Simulation summary

r2SCAN+rVV10 gives Ca₃Sb₂ in Pnma, orthorhombic a cell volume V (Z = 4) of 636.4 Å³.